Computed values

At the r2SCAN level, Zr4CoRu3 intermetallic (P4/mmm) shows a volume of the conventional unit cell (8 atoms) of 137.1 Å³.

At the r2SCAN level, the titanium niobium molybdenum nitride TiNbMo2N4 (Cm) shows a unit-cell volume (16 atoms) of 162.7 Å³.

At the r2SCAN level, the strontium silver aluminum silicide SrAg2AlSi (Imm2) shows a unit cell volume (Z = 2) of 211.6 Å³.

According to r²SCAN+rVV10, Y3Te2Se (C2/m) has a cell volume (Z = 4) of 652.6 Å³ and a volume per atom of 27.19 Å³.

According to MEAM (force field), hcp Co (P63/mmc) has a unit cell volume (2 atoms) of 22.10 Å³.

At the r2SCAN level, Pt9InAl2 intermetallic (P4/mmm) shows a volume of the conventional unit cell of 182.5 Å³ and a number of atoms in the cell of 12.

At the PBE level, the lanthanum scandium selenide LaScSe3 (P3m1) shows a cell volume V of 135.9 Å³, a number of atoms in the cell of 5 and a volume per atom of 27.18 Å³.

According to r2SCAN, Fe8Rh intermetallic (I4/mmm) has a cell volume V (18 atoms) of 218.9 Å³.

According to r2SCAN, CaCu2Sn2 (C2/m) has a unit cell volume (10 atoms) of 211.1 Å³.

According to r²SCAN+SOC, the francium magnesium hydride Fr2MgH4 (I4/mmm) has a unit-cell volume of 287.2 Å³, a number of atoms in the cell of 14 and a volume per atom of 20.51 Å³.

At the r²SCAN+rVV10 level, the titanium zinc oxide Ti3Zn2O (P4132) shows a unit cell volume (24 atoms) of 312.5 Å³.

At the r²SCAN+rVV10 level, C16H20S2 (C2221) shows a volume of the unit cell (Z = 4) of 1292 Å³ and a volume per atom of 8.500 Å³.

According to PBEsol, the barium hafnium manganese oxide Ba3Hf2MnO9 (P-3m1) has a unit-cell volume of 198.5 Å³, a number of atoms in the cell of 15 and a volume per atom of 13.24 Å³.

At the PBEsol level, In2GaP2As (P3m1) shows a volume of the conventional unit cell (Z = 1) of 150.0 Å³ and a volume per atom of 25.00 Å³.

According to HSE06, Sn(SO4)2 (P-3) has a volume of the conventional unit cell (11 atoms) of 164.1 Å³.

At the HSE06 level, the barium calcium silver silicide BaCaAg4Si4 (Cmmm) shows a unit cell volume (20 atoms) of 411.8 Å³ and a volume per atom of 20.59 Å³.

According to r2SCAN, AgSb3Te4 (I4/mmm) has a volume of the unit cell of 477.3 Å³, a number of atoms in the cell of 16 and a volume per atom of 29.83 Å³.

According to PW91, the cesium gold gallium chloride Cs2AuGaCl6 (Fm-3m) has a unit-cell volume (40 atoms) of 1121 Å³.

At the r2SCAN level, Ba2PdO2F2 (I4/mmm) shows a conventional cell volume of 242.3 Å³ and a number of formula units Z of 2.

According to r²SCAN+U, LiFeB2O5 (P-1) has a cell volume V of 336.6 Å³ and a number of atoms in the cell of 36.

At the r2SCAN level, CdSnP2 chalcopyrite shows a unit cell volume (16 atoms) of 408.2 Å³.

At the HSE06+D3 level, Ge2SeS (P21/m) shows a volume of the conventional unit cell of 178.6 Å³ and a number of atoms in the cell of 8.

According to PBEsol, RbLuTe2 (R-3m) has a volume of the unit cell (hexagonal axes, Z = 3) of 418.6 Å³.

According to PBE, the magnesium zinc sulfide MgZn3S4 (Pmm2) has a unit cell volume of 167.1 Å³, a number of formula units Z of 1 and a volume per atom of 20.88 Å³.

At the PBEsol level, Pb2ZrNbO6 (Fm-3m) shows a unit-cell volume (Z = 4) of 559.7 Å³.

At the PBEsol level, cubic perovskite YRh3B shows a volume of the conventional unit cell (5 atoms) of 71.44 Å³ and a volume per atom of 14.29 Å³.

According to r2SCAN, BaAg2GeSSe3 (P1) has a unit-cell volume (8 atoms) of 210.5 Å³.

According to r2SCAN, RbBeBr2Cl (Cmc21) has a cell volume (20 atoms) of 611.3 Å³ and a volume per atom of 30.57 Å³.

At the PET-MAD-S 1.6 (machine-learned potential) level, Sr6AsN (C2/m) shows a volume of the conventional unit cell (Z = 2) of 636.7 Å³.

At the r2SCAN level, Cs2Al4SiP6 (P-4m2) shows a cell volume of 313.6 Å³, a number of atoms in the cell of 13 and a volume per atom of 24.12 Å³.

At the r²SCAN+rVV10 level, the lithium palladium hydride Li2PdH4 (I4/mmm) shows a unit cell volume (14 atoms) of 128.9 Å³.

According to PBEsol, Si3Se4 (C2/m) has a conventional cell volume of 286.0 Å³, a number of formula units Z of 2 and a volume per atom of 20.43 Å³.